Simulation summary

quadruple perovskite CCTO, gap: own, wavelength: 248, period: 100, width: 30, height: 150 by Meep, on r²SCAN+U → 248 nm extinction ratio as a wire-grid polarizer 24.6 dB, pass-axis transmittance of the wire grid at 248 nm 45 %